Calculated properties

Zn2BeO3 (Imm2) by HSE06 → conventional cell volume (Z = 2) 119.5 Å³
IrSi (#129) by LDA → conventional cell volume 54.00 Å³, number of atoms in the cell 4
Ga$_5$Y$_3$O$_{12}$ (#230) by HSE06 → conventional cell volume 1851 Å³, number of formula units Z 8
Mn3Co4Si (I4/mmm) by r2SCAN → conventional cell volume (16 atoms) 178.9 Å³, volume per atom 11.18 Å³
NaCl-type KH by SevenNet-0 (machine-learned potential) → conventional cell volume 183.7 Å³, number of atoms in the cell 8
SnBaO$_3$ (#148) by mBEEF → conventional cell volume (hexagonal axes, 30 atoms) 492.2 Å³
AlF$_3$ (#65) by r2SCAN → conventional cell volume (40 atoms) 470.0 Å³
La4Rh2Ga (Cc) by r2SCAN → conventional cell volume 762.4 Å³, number of atoms in the cell 28
AgNi (#221) by EAM (force field) → conventional cell volume 28.90 Å³, number of formula units Z 1
CaCoNi3O8 (R-3m) by r2SCAN → conventional cell volume (hexagonal axes, 39 atoms) 445.4 Å³, volume per atom 11.42 Å³
fluorite-type CoSi$_2$ (#225) by PET-OMat-S (machine-learned potential) → conventional cell volume 153.7 Å³, number of formula units Z 4, volume per atom 12.81 Å³
Nb$_4$MgO$_{10}$ (#1) by r2SCAN → conventional cell volume (Z = 1) 177.2 Å³, volume per atom 11.81 Å³